Simulation summary

crystal & space group & functional & result \\
\hline
La$_4$GeSbSe$_2$ & P2/m, No. 10 & r2SCAN+rVV10 & electric field gradient V$_{zz}$ at Ge 0.91 ×10²¹ V/m²; asymmetry parameter of the electric field gradient at Ge 0.92; unsigned quadrupole coupling constant (QCC) of Ge 4.31 MHz; highest ν$_{NQR}$(Ge) 0.666 MHz; electric field gradient V$_{zz}$ at Sb 2.26 ×10²¹ V/m²; asymmetry parameter of the electric field gradient at Sb 0.75 \\
CsScGeSe3 & P21/m & r2SCAN+rVV10 & electric field gradient V$_{zz}$ at Cs -9.19 ×10²¹ V/m²; asymmetry parameter of the electric field gradient at Cs 0.62; unsigned quadrupole coupling constant (QCC) of Cs 0.762 MHz; highest ν$_{NQR}$(Cs) 0.157 MHz; electric field gradient V$_{zz}$ at Sc -0.23 ×10²¹ V/m²; asymmetry parameter of the electric field gradient at Sc 0.89 \\
Mn$_2$(SO$_4$)(OH)$_2$ & C2/c, No. 15 & r2SCAN+U & electric field gradient V$_{zz}$ at Mn -6.27 ×10²¹ V/m²; asymmetry parameter of the electric field gradient at Mn 0.44; unsigned quadrupole coupling constant (QCC) of Mn 50.1 MHz; highest ν$_{NQR}$(Mn) 14.5 MHz; electric field gradient V$_{zz}$ at H 3.98 ×10²¹ V/m²; asymmetry parameter of the electric field gradient at H 0.02 \\
SrAgGa$_3$ & I4mm, No. 107 & r2SCAN & electric field gradient V$_{zz}$ at Sr 3.09 ×10²¹ V/m²; asymmetry parameter of the electric field gradient at Sr 0.00; unsigned quadrupole coupling constant (QCC) of Sr 22.8 MHz; highest ν$_{NQR}$(Sr) 3.80 MHz; electric field gradient V$_{zz}$ at Ag -4.12 ×10²¹ V/m²; asymmetry parameter of the electric field gradient at Ag 0.00 \\
FeIn$_2$TeSe$_3$ & P1, No. 1 & r2SCAN+rVV10 & electric field gradient V$_{zz}$ at Fe 14.8 ×10²¹ V/m²; asymmetry parameter of the electric field gradient at Fe 0.58; electric field gradient V$_{zz}$ at Te -29.9 ×10²¹ V/m²; asymmetry parameter of the electric field gradient at Te 0.43 \\
TlIn$_2$AlF$_6$ & P$\bar{1}$, No. 2 & r2SCAN & electric field gradient V$_{zz}$ at Al -1.17 ×10²¹ V/m²; asymmetry parameter of the electric field gradient at Al 0.71; unsigned quadrupole coupling constant (QCC) of Al 4.14 MHz; highest ν$_{NQR}$(Al) 1.15 MHz \\
Sc$_4$Mg$_3$Fe & P4/mmm, No. 123 & r2SCAN & electric field gradient V$_{zz}$ at Fe 1.61 ×10²¹ V/m²; asymmetry parameter of the electric field gradient at Fe 0.00 \\
C$_3$H$_{11}$ClNOP & P$\bar{1}$, No. 2 & r2SCAN+rVV10 & electric field gradient V$_{zz}$ at N 3.36 ×10²¹ V/m²; asymmetry parameter of the electric field gradient at N 0.39; unsigned quadrupole coupling constant (QCC) of N 1.66 MHz; highest ν$_{NQR}$(N) 1.41 MHz; electric field gradient V$_{zz}$ at Cl 2.53 ×10²¹ V/m²; asymmetry parameter of the electric field gradient at Cl 0.37 \\
C$_{14}$H$_{20}$BN & P2$_1$/m, No. 11 & r2SCAN+rVV10 & electric field gradient V$_{zz}$ at B 2.06 ×10²¹ V/m²; asymmetry parameter of the electric field gradient at B 0.11; unsigned quadrupole coupling constant (QCC) of B 2.02 MHz; highest ν$_{NQR}$(B) 1.01 MHz; electric field gradient V$_{zz}$ at N -4.67 ×10²¹ V/m²; asymmetry parameter of the electric field gradient at N 0.03 \\
RbKHI$_3$ & Cmcm, No. 63 & r2SCAN+rVV10 & electric field gradient V$_{zz}$ at Rb 2.80 ×10²¹ V/m²; asymmetry parameter of the electric field gradient at Rb 0.53; unsigned quadrupole coupling constant (QCC) of Rb 9.04 MHz; highest ν$_{NQR}$(Rb) 4.73 MHz; electric field gradient V$_{zz}$ at K -2.26 ×10²¹ V/m²; asymmetry parameter of the electric field gradient at K 0.06 \\
C$_{34}$H$_{26}$F$_2$N$_{10}$O$_4$Pd & P$\bar{1}$, No. 2 & r2SCAN+rVV10 & electric field gradient V$_{zz}$ at F 27.5 ×10²¹ V/m²; asymmetry parameter of the electric field gradient at F 0.19 \\
YAu2Al4 & Pnma & r2SCAN & electric field gradient V$_{zz}$ at Y 5.01 ×10²¹ V/m²; asymmetry parameter of the electric field gradient at Y 0.23 \\
La$_2$Au$_3$Ge & Fmmm, No. 69 & r2SCAN & electric field gradient V$_{zz}$ at Ge -2.59 ×10²¹ V/m²; unsigned quadrupole coupling constant (QCC) of Ge 12.3 MHz; highest ν$_{NQR}$(Ge) 2.04 MHz \\
TaAu$_8$ & I4/mmm, No. 139 & r2SCAN & electric field gradient V$_{zz}$ at Ta -18.4 ×10²¹ V/m²; asymmetry parameter of the electric field gradient at Ta 0.00; unsigned quadrupole coupling constant (QCC) of Ta 1409 MHz; highest ν$_{NQR}$(Ta) 302 MHz \\
Au2BiTe & R-3m & r2SCAN+rVV10 & electric field gradient V$_{zz}$ at Bi -1.46 ×10²¹ V/m²; asymmetry parameter of the electric field gradient at Bi 0.00; unsigned quadrupole coupling constant (QCC) of Bi 14.9 MHz; highest ν$_{NQR}$(Bi) 2.49 MHz; electric field gradient V$_{zz}$ at Te 12.6 ×10²¹ V/m²; asymmetry parameter of the electric field gradient at Te 0.00 \\
Ba$_2$AgAl$_3$ & Cm, No. 8 & r2SCAN & electric field gradient V$_{zz}$ at Ag 9.97 ×10²¹ V/m²; asymmetry parameter of the electric field gradient at Ag 0.36 \\
Ag2(NO3)Br & Pnma & r2SCAN & electric field gradient V$_{zz}$ at N -1.08 ×10²¹ V/m²; asymmetry parameter of the electric field gradient at N 0.11; unsigned quadrupole coupling constant (QCC) of N 0.535 MHz; highest ν$_{NQR}$(N) 0.415 MHz; electric field gradient V$_{zz}$ at Br 4.35 ×10²¹ V/m²; asymmetry parameter of the electric field gradient at Br 0.86 \\
Ca$_2$MnVO$_7$ & Cm, No. 8 & r2SCAN+U & electric field gradient V$_{zz}$ at Ca 2.47 ×10²¹ V/m²; asymmetry parameter of the electric field gradient at Ca 0.68; unsigned quadrupole coupling constant (QCC) of Ca 2.43 MHz; highest ν$_{NQR}$(Ca) 0.496 MHz; electric field gradient V$_{zz}$ at Mn 1.70 ×10²¹ V/m²; asymmetry parameter of the electric field gradient at Mn 0.88 \\
hexagonal antiperovskite Ba$_3$SbN & - & r2SCAN+rVV10 & electric field gradient V$_{zz}$ at Ba 6.20 ×10²¹ V/m²; asymmetry parameter of the electric field gradient at Ba 0.90; unsigned quadrupole coupling constant (QCC) of Ba 35.4 MHz; highest ν$_{NQR}$(Ba) 19.9 MHz; electric field gradient V$_{zz}$ at Sb 3.55 ×10²¹ V/m²; asymmetry parameter of the electric field gradient at Sb 0.00 \\
SrNi$_3$ & Pmmn, No. 59 & r2SCAN & electric field gradient V$_{zz}$ at Sr -8.95 ×10²¹ V/m²; asymmetry parameter of the electric field gradient at Sr 0.25; unsigned quadrupole coupling constant (QCC) of Sr 66.0 MHz; highest ν$_{NQR}$(Sr) 10.9 MHz \\
MnInZrS$_3$ & Cmcm, No. 63 & r2SCAN & electric field gradient V$_{zz}$ at Mn -5.96 ×10²¹ V/m²; asymmetry parameter of the electric field gradient at Mn 0.02; unsigned quadrupole coupling constant (QCC) of Mn 47.6 MHz; highest ν$_{NQR}$(Mn) 14.3 MHz; electric field gradient V$_{zz}$ at In -2.77 ×10²¹ V/m²; asymmetry parameter of the electric field gradient at In 0.29 \\
Ca$_2$Pd$_3$Ga$_9$ & C2/c, No. 15 & r2SCAN & electric field gradient V$_{zz}$ at Ca 0.41 ×10²¹ V/m²; asymmetry parameter of the electric field gradient at Ca 0.19; unsigned quadrupole coupling constant (QCC) of Ca 0.403 MHz; highest ν$_{NQR}$(Ca) 0.086 MHz \\
Ag$_2$Au$_3$ & C2/m, No. 12 & r2SCAN & electric field gradient V$_{zz}$ at Ag -2.27 ×10²¹ V/m²; asymmetry parameter of the electric field gradient at Ag 0.97 \\
TiIrPt$_2$ & P4/mmm, No. 123 & r2SCAN & electric field gradient V$_{zz}$ at Ti 0.94 ×10²¹ V/m²; asymmetry parameter of the electric field gradient at Ti 0.00; unsigned quadrupole coupling constant (QCC) of Ti 5.63 MHz; highest ν$_{NQR}$(Ti) 1.21 MHz \\